* HfSnSe4 (hafnium tin selenide) (P2/m, no. 10): r²SCAN+rVV10 absorption cross section per particle volume (C_abs/V) for a small sphere immersed in water, 400 to 700 nm 8.8 μm²/μm³, absorption cross section per particle volume (C_abs/V) for a small sphere immersed in water, 700 to 1350 nm 2.0 μm²/μm³
* intermetallic TaNbRhIr (I-4m2, no. 119): r2SCAN absorption cross section per particle volume (C_abs/V) for a small sphere immersed in water, 400 to 700 nm 8.8 μm²/μm³, absorption cross section per particle volume (C_abs/V) for a small sphere immersed in water, 700 to 1350 nm 6.5 μm²/μm³
* Pd5Zn4In (P4/mmm): r2SCAN absorption cross section per particle volume (C_abs/V) for a small sphere immersed in water, 400 to 700 nm 31 μm²/μm³, absorption cross section per particle volume (C_abs/V) for a small sphere immersed in water, 700 to 1350 nm 3.5 μm²/μm³
* HfCu2P2 (hafnium copper phosphide) (P-3m1, no. 164): r2SCAN absorption cross section per particle volume (C_abs/V) for a small sphere immersed in water, 400 to 700 nm 10 μm²/μm³, absorption cross section per particle volume (C_abs/V) for a small sphere immersed in water, 700 to 1350 nm 5.1 μm²/μm³